DFT results

1. V2Mo5 (C2/m): PBEsol unit-cell volume (Z = 2) 204.5 Å³
2. CaGa2Sb2O7 (R32): PBEsol unit-cell volume (hexagonal axes, Z = 3) 566.6 Å³
3. Zr3Al (Pm-3m): r2SCAN+rVV10 unit-cell volume (Z = 1) 83.12 Å³
4. Co3Al2B2 (Cmmm): r2SCAN unit-cell volume 135.2 Å³, number of formula units Z 2
5. AuLiCu2 (P4/mmm): PBEsol unit-cell volume 51.15 Å³, number of formula units Z 1, volume per atom 12.79 Å³
6. Ti3N (P6322): GFN1-xTB (tight binding) unit-cell volume 109.6 Å³, number of formula units Z 2
7. BaSc(BO3)(CO3) (P21/m): r2SCAN unit-cell volume (Z = 2) 239.0 Å³, volume per atom 11.95 Å³
8. Ga3B5N5As3 (P3m1): rev-vdW-DF2 unit-cell volume 187.5 Å³, number of atoms in the cell 16